First-principles data

SnCd2O4 in Fd-3m, no. 227 by GGA-PBEsol → unit-cell volume (56 atoms) 770.2 Å³